{"formula": "NaO4Ti2", "sg": "Pnma, #62", "xc": "r2SCAN+U", "interband ε_2 at 3 eV": 0.35, "interband ε_2 at 5 eV": 6.7}